According to r²SCAN+D3(BJ)-ATM, a phosphorus dopant on a sulfur site (PS) (site 4 of 4) in W3MoS4Se2Te2 (space group P3m1, no. 156) (substitution level 1/16) (remark: doubtful: it includes the strain energy of another functional's geometry) has a substitution energy of 1.5 eV.

According to r²SCAN, a bismuth dopant on an yttrium site (BiY) in Y2HfN3 (space group I4/mmm, no. 139) (substitution level 1/10) has a substitution energy of 6.4 eV.

At the r²SCAN+SOC level, Nb substituting for Ti in TiIr4Zn2Ga (space group P4/mmm) (1 in 4) (remark: doubtful: it includes the strain energy of another functional's geometry) shows a substitution energy of 1.0 eV.

According to GGA-PBEsol, Au substituting for Rh (next to 2 Al and 10 Rh) in Rh7Al (space group Fm-3m) (1 in 28) (remark: doubtful) has a substitution energy of 0.6 eV.

According to r²SCAN+rVV10, a lithium dopant on a silver site (LiAg) (10-fold site) in Ag3Te2 (space group P2, no. 3) (substitution level 1/18) (remark: doubtful: it includes the strain energy of another functional's geometry) has a substitution energy of -1.3 eV.

At the HSE level, Si substituting for As (next to 1 Al and 3 Ga) in Ga2Al4N3As3 (space group P3m1) (1 in 9) (remark: doubtful: it includes the strain energy of another functional's geometry) shows a substitution energy of 1.1 eV.

At the PET-OMAD-S (machine-learned potential) level, a copper dopant on a palladium site (CuPd) (site 2 of 3) in Ba2Pd4As3Bi (space group C222, no. 21) (substitution level 1/12) shows a substitution energy of 0.6 eV.

At the HSE level, a hafnium dopant on a vanadium site (Hf_V) (site 2 of 2) in V2WMoSi8 (space group P2/m, no. 10) (substitution level 1/4) (remark: doubtful: it includes the strain energy of another functional's geometry) shows a substitution energy of 1.0 eV.